r2SCAN predicts that the (311̄) facet of Pd₄AuB in C2/m has a surface energy per unit area of 1.54 J m⁻².
rev-vdW-DF2 gives the (100) facet of Li₂TlAsS₄ in I4̄2m (9.9 Å film) (remark: doubtful: it includes the strain energy of another functional's geometry) a surface energy per unit area of 0.40 J m⁻².
r2SCAN predicts that the (202̄1) facet of PrAg₂Al₃ in P6/mmm has a surface energy per unit area of 1.18 J m⁻².
r2SCAN predicts that the (001) surface of Ti4CoAg in P4/mmm has a surface energy per unit area of 1.37 J m⁻².